Computed values

formula, space group, functional, result, experiment
C6H7AuN4, P-1, r²SCAN+rVV10, distance to the convex hull 246 meV/atom; E_coh 4.71 eV per atom; density ρ 2.80 g cm⁻³; E_form (SOC) 0.045 eV per atom, -
KAgAlF6, C2, r2SCAN, distance to the convex hull 51 meV/atom; E_coh 4.23 eV per atom; density ρ 3.38 g cm⁻³, -
LiScOS, P21/c, r2SCAN, distance to the convex hull 65 meV/atom; E_coh 5.44 eV per atom; density ρ 2.79 g cm⁻³, -
Ca3LaSb3, P213, r²SCAN+rVV10, distance to the convex hull 0.0 meV/atom; E_coh 4.08 eV per atom; density ρ 4.79 g cm⁻³; E_form (SOC) -1.325 eV per atom, -
BaAu2SnSe3S, P1, r²SCAN+rVV10, distance to the convex hull 27 meV/atom; E_coh 3.88 eV per atom; density ρ 6.79 g cm⁻³; E_form (SOC) -0.804 eV per atom, -
LiNbAs2O6, C2, r2SCAN, distance to the convex hull 67 meV/atom; E_coh 5.05 eV per atom; density ρ 4.17 g cm⁻³, -
MgIn2VF6, Fm-3m, r²SCAN+U, distance to the convex hull 76 meV/atom; density ρ 4.95 g cm⁻³, -
ordered Cs0.8Rb0.2At, Immm, r²SCAN+rVV10, distance to the convex hull 36 meV/atom; density ρ 4.73 g cm⁻³; E_form (SOC) -1.449 eV per atom, -
KNi(SO4)2, P-3, r²SCAN+U, distance to the convex hull 54 meV/atom; density ρ 3.09 g cm⁻³, -
C4H11NO6P2, P-1, r²SCAN+rVV10, distance to the convex hull 91 meV/atom; E_coh 4.45 eV per atom; density ρ 1.90 g cm⁻³, -
KCuF5, Imma, r2SCAN, distance to the convex hull 22 meV/atom; E_coh 3.18 eV per atom; density ρ 3.10 g cm⁻³, -
Li2PbHfF8, I-4, r2SCAN, distance to the convex hull 12 meV/atom; E_coh 5.03 eV per atom; density ρ 6.15 g cm⁻³; E_form (SOC) -3.382 eV per atom, -
Cs2HfCl4F2, C2/m, r²SCAN+rVV10, distance to the convex hull 29 meV/atom; E_coh 4.54 eV per atom; density ρ 4.26 g cm⁻³; E_form (SOC) -2.845 eV per atom, -
Tl2BiP2S7, C2/c, r²SCAN+rVV10, distance to the convex hull 0.0 meV/atom; E_coh 3.46 eV per atom; density ρ 4.93 g cm⁻³; E_form (SOC) -0.412 eV per atom, -
BaPbBe2F8, C2/m, r2SCAN, distance to the convex hull 59 meV/atom; E_coh 5.07 eV per atom; density ρ 4.80 g cm⁻³; E_form (SOC) -3.411 eV per atom, -
Ni(NO3)2·6H2O, P-1, r²SCAN+U+rVV10, distance to the convex hull 0.0 meV/atom; density ρ 2.19 g cm⁻³, density = 2.06 g/cm³ (287 K)